{"formula": "BaSrPt intermetallic", "sg": "I4mm", "xc": "r2SCAN meta-GGA", "resistivity from phonons at 300 K (in the basal plane) [μΩ cm]": 68.99, "resistivity from phonons at 300 K (along c) [μΩ cm]": 42.62, "electron-phonon coupling constant λ": 0.373, "electrons' mean free path at 300 K [nm]": 9.287}
{"formula": "Mg₂ScZrAu₂Cu₂", "sg": "P4̄m2", "case": "on the lattice of Mg2ScZrAu2Ag2", "xc": "r2SCAN meta-GGA", "resistivity from phonons at 300 K (in the basal plane) [μΩ cm]": 39.09, "resistivity from phonons at 300 K (along c) [μΩ cm]": 33.42, "electron-phonon coupling constant λ": 0.698, "electrons' mean free path at 300 K [nm]": 3.634}
{"formula": "RuPt₂AuAl₂ intermetallic", "sg": "P4̄m2", "case": "on the lattice of RuPt2CuAl2", "xc": "r2SCAN meta-GGA", "resistivity from phonons at 300 K (in the basal plane) [μΩ cm]": 22.32, "resistivity from phonons at 300 K (along c) [μΩ cm]": 84.59, "electron-phonon coupling constant λ": 0.269, "electrons' mean free path at 300 K [nm]": 6.816}